Computed values

crystal & space group & theory & remark & result \\
\hline
hexagonal MgB2(10-11) deposited on tetragonal MgF2(100) & - & r2SCAN+rVV10 & this method failed a lab check: work of separation & W_sep 0.46 J/m^2 \\
Na9Co2O7 & Pca21 & r2SCAN+U & - & E_above_hull 9 meV per atom; density 3.08 g cm⁻³ \\
orthorhombic CoSBr & No. 59 & r2SCAN+rVV10 & - & electron effective mass along [010] 0.27 mₑ; electron effective mass along a 3.1 mₑ; me*[001] 4.4 mₑ \\
orthorhombic Ni2CoTe2 & No. 72 & r²SCAN & - & total magnetic moment per atom 0.00 μB/atom \\
orthorhombic fluorotribromomethane & No. 62 & r2SCAN+rVV10 & - & V/N 25.2 Å^3/atom \\
monoclinic K2HfGe2O7 & No. 15 & HSE06 & - & calculated band gap 5.87 eV \\
monoclinic CuTeSeCl & No. 14 & r2SCAN+rVV10 & - & Cu RMS displacement per axis at 298 K 0.147 Å; Te RMS displacement per axis at 298 K 0.126 Å; Se RMS displacement per axis at 298 K 0.129 Å; Cl RMS displacement per axis at 298 K 0.140 Å \\
orthorhombic Ca3Pt4Ge4 & No. 71 & r²SCAN & - & 3d-projected local density of states at the Fermi level per eV per calcium atom 0.25; 5d-projected local density of states at the Fermi level per eV per platinum atom 0.34; 4s-projected local density of states at the Fermi level per eV per germanium atom 0.029; 4p-projected local density of states at the Fermi level per eV per germanium atom 0.42 \\